fluorite-type CoSi2, under 20 GPa / MACE-MPA-0 (machine-learned potential) (remark: without LO-TO splitting) / top zone-centre optical mode 370 cm^-1
Al3PAs2 (space group P3m1) / PBEsol / atomic volume 22 Å³ per atom
Ra2CaCl6 (space group Immm) / r2SCAN+rVV10 / εs 10
LiAl(CN2)2 (space group Pnnm) / r2SCAN / E_form -0.6 eV atom⁻¹